r²SCAN+rVV10 run on C32H16CuF12N8Sb2 (P-1) finished: Cu-3d N(E_F) per eV per Cu atom = 1.46, Sb-5s N(E_F) per eV per Sb atom = 0.00, Sb-5p N(E_F) per eV per Sb atom = 0.00, C-2p N(E_F) per eV per C atom = 0.12, N-2p N(E_F) per eV per N atom = 0.20, H-1s N(E_F) per eV per H atom = 0.00
r2SCAN run on Hf3CoIn (P21/m) finished: volume = 19.9 Å^3/atom
PET-MAD-S 1.6+D3(BJ) (machine-learned potential) run on CdBr2 (P63mc), sheet, 1 layer finished: cleavage energy E_cl = 0.23 J/m2
HSE06+D3(BJ) run on HfVSn2S8 (P3m1), +1% equibiaxial strain in (0001) finished: magnetic moment = 0.08 μB/atom
HSE06 run on CrNb2Se4 (C2/m) finished: calculated electronic band gap = 0.00 eV
r2SCAN run on Ta2V4Ge3N3 (C2/c) finished: DOS(E_F) (with SOC) = 0.51 per eV per atom
G0W0 from r²SCAN, with r²SCAN's spin-orbit correction run on cadmium germanium nitride (CdGeN2) (I-42d), light: 520, lifetime: 1, gap: G0W0, bands: semilocal finished: calculated bandgap of the PV cell absorber = 2.14 eV
r2SCAN run on Ti4Ru5Ga (P4/mmm) finished: formation energy per atom = -0.78 eV per atom
r²SCAN+U run on Mg14NiMnO16 (P4/mmm) finished: E above hull = 9 meV/atom, theoretical density = 3.92 g/cm³
r2SCAN run on Mg2In5Bi (Pbam) finished: magnesium electric field gradient (V_zz) = 0.29 ×10²¹ V/m², Mg-site field-gradient asymmetry parameter = 0.17, magnitude of C_Q(Mg) = 1.38 MHz, highest Mg NQR frequency = 0.411 MHz, bismuth electric field gradient (V_zz) = 37.4 ×10²¹ V/m², Bi-site field-gradient asymmetry parameter = 0.40
r2SCAN run on Ti10NiSnSb4 (I422) finished: antimony electric field gradient (V_zz) = 12.6 ×10²¹ V/m², Sb-site field-gradient asymmetry parameter = 0.70, magnitude of C_Q(Sb) = 165 MHz, highest Sb NQR frequency = 45.9 MHz
r²SCAN and r²SCAN+rVV10 run on V2O5 (Pnma) finished: highest polar LO phonon frequency = 1111 cm-1
r²SCAN+rVV10 run on GdHI2 (P63/mmc) finished: average gadolinium spin moment with its induced spin polarisation included = 7 μB
r²SCAN+rVV10 run on CsScGeCl6 (P312) finished: shortest Sc–Cl distance = 2.49 Å, shortest Ge–Cl distance = 2.65 Å, shortest Cs–Cl distance = 3.43 Å
r²SCAN+rVV10 run on C14H13AuClN3 (P-1) finished: 2p-projected electron count per N site in the occupied bands = 3.3, nitrogen 2p band centre (filled states only, valence band top at zero) = -4.82 eV, 1s-projected electron count per H site in the occupied bands = 0.7, hydrogen 1s band centre (filled states only, valence band top at zero) = -5.48 eV, 5d-projected electron count per Au site in the occupied bands = 9.5, gold 5d band centre (filled states only, valence band top at zero) = -1.95 eV
MS0 run on InGaPSb (Pmm2), (100)-plane biaxial strain: +3%, cell clamped out of plane finished: strain energy = 23.58 meV/atom, average of the two in-plane principal stresses (tension taken as positive) = 4.079 GPa